PBE predicts that hexagonal lanthanum nickel boride La3Ni13B2 (P6/mmm) has a unit-cell volume (Z = 1) of 242.6 Å³.